Simulation summary

BaZnO2 (barium zincate) (space group Cmcm), (100) slab, outermost layer BaZnO2, subsurface BaZnO2 | r²SCAN | surface energy 1.10 J/m²
BaAcPd2P2 (space group P-3m1) | r²SCAN | states at the Fermi level 0.24 per eV per atom
InS (indium monosulfide) (space group Pnnm), T/K = 600 | r²SCAN | lattice thermal conductivity 2.9 W/(m K) | isotopically pure lattice thermal conductivity 2.9 W/(m K) | lattice thermal conductivity in 100 nm grains 1.9 W/(m K) | lattice thermal diffusivity 1.8 mm²/s | isochoric heat capacity 1.63 MJ/(m³ K) | heat capacity weighted anharmonic linewidth percent of frequency 3.7
CaCo6As4 (space group P-6m2), Co-site Fe (Fe_Co) (11-fold site), 1 out of 18 | mBEEF (remark: doubtful: it includes the strain energy of another functional's geometry) | substitution energy -0.41 eV